PET-OMat-S (machine-learned potential) run on AlAs6Ga2In3 in P3m1 finished: lowest optical phonon frequency at Γ (imaginary shown as negative) = 30.04 cm-1
SevenNet-l3i5 (machine-learned potential) run on ZrPtGe in F-43m, -3% uniaxial strain along [110] finished: lowest optical phonon frequency at Γ (imaginary shown as negative) = 167.4 cm-1
PBEsol run on CNRuTa in P3m1 finished: lowest optical phonon frequency at Γ (imaginary shown as negative) = 119.5 cm-1
PBEsol run on ZrWAlC in P63mc finished: lowest optical phonon frequency at Γ (imaginary shown as negative) = 65.19 cm-1, phonon-limited basal-plane resistivity at 300 K = 25.20 μΩ cm, phonon-limited resistivity along the c axis at 300 K = 103.9 μΩ cm, total EPC strength λ = 0.427, conduction-electron mean free path at 300 K = 5.601 nm